Simulation summary

Calculations on orthorhombic HfZnCa$_{2}$S$_{5}$ (space group Cmc2$_{1}$) (300 K) with r2SCAN yield a frequency below which heat is carried (50%) of 45 cm-1 and a frequency below which heat is carried (90%) of 146 cm-1.

With r2SCAN, we obtain for cubic IrBiTe (space group P2$_{1}$3) (300 K) a frequency below which heat is carried (50%) of 52 cm-1 and a frequency below which heat is carried (90%) of 103 cm-1.

Calculations on Rb2SiAs2 (space group Ibam) (at 300 K) with r2SCAN+rVV10 yield a frequency below which heat is carried (50%) of 33 cm-1 and a frequency below which heat is carried (90%) of 165 cm-1.

With r2SCAN+U, we obtain for MnSiO$_{3}$ clinopyroxene (300 K) a frequency below which heat is carried (50%) of 59 cm-1 and a frequency below which heat is carried (90%) of 289 cm-1.

With r2SCAN, we obtain for Ca2Pd3O8 (space group C2/m) (at 300 K) a frequency below which heat is carried (50%) of 72 cm-1 and a frequency below which heat is carried (90%) of 183 cm-1.

Calculations on double perovskite InBa$_{2}$SbO$_{6}$ (600 K) with r2SCAN yield a frequency below which heat is carried (50%) of 84 cm-1 and a frequency below which heat is carried (90%) of 388 cm-1.

With r2SCAN, we obtain for trigonal Y$_{2}$O$_{2}$CN$_{2}$ (space group P$\bar{3}$m1) (300 K) a frequency below which heat is carried (50%) of 100 cm-1 and a frequency below which heat is carried (90%) of 192 cm-1.

With r2SCAN, we obtain for cubic FeMoSi (space group F$\bar{4}$3m) (600 K) a frequency below which heat is carried (50%) of 128 cm-1 and a frequency below which heat is carried (90%) of 264 cm-1.